{"compound": "BAlPSb", "space_group": "P3m1", "method": "DFT (PBEsol)", "lowest optical phonon at the zone centre (negative if imaginary) [cm⁻¹]": 83.97, "mean linear thermal expansion coefficient at 300 K [10⁻⁶/K]": 3.626, "thermal expansion coefficient across the c axis at 300 K [10⁻⁶/K]": 3.954, "thermal expansion coefficient along the c axis at 300 K [10⁻⁶/K]": 2.972, "mean Grüneisen parameter at 300 K": 0.583, "heat capacity at constant pressure at 300 K [J/(mol K)]": 79.16}